Simulation summary

Eu3Mg2Cu2P4 in P-3m1, No. 164 by DFT (PBEsol) → unit cell volume 216.4 Å³, number of formula units Z 1
MnFe2Si in Fm-3m by SevenNet-0 (machine-learned potential) → unit cell volume 174.3 Å³, number of formula units Z 4, volume per atom 10.89 Å³
Ba2ZnTeO6 in R-3m, No. 166 by DFT (r2SCAN) → unit cell volume (hexagonal axes) 846.0 Å³, number of formula units Z 6, volume per atom 14.10 Å³
B4 magnesium oxide by PET-OMat-S (machine-learned potential) → unit cell volume (4 atoms) 48.82 Å³, volume per atom 12.21 Å³